Ga2SiTe (I-42d) by r²SCAN → conventional cell volume 412.8 Å³, number of formula units Z 4
triclinic PbZr₇O₁₆ (P1, no. 1) by r²SCAN → cell volume (Z = 1) 277.9 Å³